Calculated properties

compound	symmetry	system	method	remark	result	observed
Pt₂MgAcLi	I4̄m2, No. 119	-	DFT-r2SCAN	-	formation energy from the elements -0.92 eV/atom	-
Al₂GaScN₄	P4̄2m, No. 111	under biaxial strain of +1.5% in the (001) plane	SCAN+rVV10	-	strain energy E_s 3.257 meV/atom; mean biaxial stress (tension positive) 2.871 GPa	-
Al₂PtRh	P4/mmm, No. 123	-	vdW-DF2	-	C13 134.3 GPa; C33 201.2 GPa; C44 63.82 GPa; VRH Poisson's ratio 0.337; polycrystalline longitudinal elastic wave velocity v_l 4.930 km/s; polycrystalline transverse sound velocity 2.444 km/s	-
AlCaSi	Pnma, No. 62	(101) face	DFT-r2SCAN	-	vacuum work function 2.75 eV	-
PdZn deposited on 6H-SiC(0001̄)	-	-	DFT-r2SCAN	-	specific interface energy γ_i 1.67 J m⁻²	-
CuAl2Te3I	Cm	-	r²SCAN+rVV10	-	mean atomic volume 30.5 Å³ per atom	-
P2/c GdTaO4(11-1) on I-42d SiO2(001)	-	-	r²SCAN+rVV10	-	shortest distance across the interface 1.63 Å; dipole-induced potential shift at the interface -2.80 eV	-
La2MgIr3Si4	P-4m2	-	DFT-r2SCAN	-	incompressibility 143 GPa	-
RhTiSi	Pnma, No. 62	-	DFT-r2SCAN	-	intraband plasma frequency 2.65 eV; root-mean-square Fermi velocity 2.16 ×10⁵ m/s; ρλ 15.8 ×10⁻¹⁶ Ω m²; smallest intraband plasma frequency 2.23 eV; Drude plasma energy (maximum over directions) 2.99 eV; figure of merit ρλ along the optimal transport axis 12.8 ×10⁻¹⁶ Ω m²	-
Fm-3m LaH2(110) on I4/mmm Tb2O2Te(103)	-	-	r²SCAN+rVV10	-	shortest distance across the interface 2.31 Å; dipole-induced potential shift at the interface -1.13 eV	-
AuNaH₂	R3̄m, No. 166	-	DFT-r2SCAN	-	B/G ratio 2.48; P-wave velocity V_P 2.34 km/s; speed of sound (transverse waves) 1.20 km/s; mean acoustic wave velocity 1.34 km/s; Θ_D 164 K; minimal lattice thermal conductivity (k_min) 0.44 W/m·K	-
Ca3Pt4As4	Pmmm	-	DFT-r2SCAN	metallic, and in good metals electrons carry most of the heat	B/G ratio 3.73; P-wave velocity V_P 3.86 km/s; speed of sound (transverse waves) 1.71 km/s; mean acoustic wave velocity 1.93 km/s; Θ_D 212 K; minimal lattice thermal conductivity (k_min) 0.55 W/m·K	-
Sc3TiRu4	P4/mmm	-	DFT-r2SCAN	-	imaginary dielectric function ε_2 (interband only) at 0.5 eV 39; imaginary dielectric function ε_2 (interband only) at 0.75 eV 17; imaginary dielectric function ε_2 (interband only) at 1 eV 5.5; imaginary dielectric function ε_2 (interband only) at 1.25 eV 3.5; imaginary dielectric function ε_2 (interband only) at 1.5 eV 6.9; imaginary dielectric function ε_2 (interband only) at 2 eV 17	-
GaCu₂Pd₅	Pbam, No. 55	-	r²SCAN, with independent particles	-	extinction coefficient κ of the film at a wavelength of 193 nm 1.47; refractive index n of the film at 193 nm 1.39	-
Nd₂OSeF₂	P6₃/m, No. 176	-	DFT-r2SCAN	4f levels left out	E_hull 0.0 meV/atom; calculated density 6.52 g/cm³	-
In₃ScY₂Se₆	C2/m, No. 12	-	r²SCAN + spin-orbit coupling	The undoped crystal's own electrons and holes change the coefficient by 10 μV/K or more up to 10¹⁸ per cm³ at 900 K, and the second set's often at heavier doping and lower temperature too. Those values hang on the gap, and on giving electrons and holes the same relaxation time. r2SCAN usually makes a gap too narrow. HSE06 gives these bands a gap of 0.95 eV	intrinsic thermopower at 600 K with a scattering rate proportional to the density of states 528 μV K⁻¹; intrinsic thermopower at 900 K with a scattering rate proportional to the density of states 346 μV K⁻¹	-
CeNiF6	Fm-3m	-	r²SCAN+U	-	Curie–Weiss θ 11 K	-
SiC	P3m1, No. 156	under biaxial strain of +1% in the (112̄0) plane	MGGAC	-	computed E_g 2.41 eV	unstrained SiC (4H, P63mc): band gap = 3.26 eV (indirect)
Rb6Cu3MnTa2Se4S8	Fddd	-	DFT-r2SCAN	the magnetic order is undecided	highest magnetic moment on any atom 4.08 μB; saturation magnetization 0.00 T; absolute DOS spin polarization at E_F 0.00 %	-
WTi₃	Fm3̄m, No. 225	W 4f core electrons, reference: tungsten, in space group 229	DFT-r2SCAN	-	binding energy E_B (E_F = 0) 30.10 eV; core-level shift -1.30 eV; core-level shift excluding final-state screening -1.09 eV; final-state part of the XPS binding energy shift -0.22 eV	-
HgIn₄SeTeS	P2/m, No. 10	(1+1) SL	PET-MAD-S 1.6 (machine-learned potential)	-	incompressibility 46 GPa	-
ordered CaAs₀.₅P₀.₅	R3m, No. 160	-	r²SCAN + spin-orbit coupling	-	electronic band gap at the r2SCAN+SOC level 0.15 eV	-
Al in place of Si at the interface of C54-TiSi2(010) on Si(001)	-	1.35×10¹⁴ per cm²	DFT-r2SCAN	the contact is strongly strained; an idealized interface; this method failed its lab check	energy on the substitutional site in the interior of Si relative to the main interface site 1.66 eV; ΔE (substituting for Si in Si atomic layer 7, with respect to the main interfacial site) 1.45 eV; energy for Si-site substitution in the third atomic layer of Si with respect to the main interfacial site 0.75 eV; ΔE (substituting for Si in Si atomic layer 2, relative to the main interface site) 0.39 eV; E(Si site, 1st atomic layer of Si) − E(main interface site) 0.00 eV; impurity energy on the silicon sublattice deep inside the C54-TiSi₂ layer, measured from the main interface site 0.83 eV	-
SnIn₂Ag	P4/mmm, No. 123	-	DFT-r2SCAN	-	D(E_F) 0.36 per eV per atom	-